rigid-ion Morse (force field) predicts that Sc2ZnSnO6 in R3 (ε = +2% along [0001], all other strain components zero) has a strain energy of 3.723 meV atom⁻¹ and a uniaxial normal stress (compression negative) of 5.082 GPa.